Simulation summary

Formula & Symmetry & Method & Energy above the convex hull [meV atom⁻¹] & Cohesive energy E$_{c}$ [eV per atom] & ρ [g/cc] \\
\hline
Cs$_{2}$P$_{3}$ & Fmmm & r2SCAN+rVV10 & 0.0 & 3.06 & 3.40 \\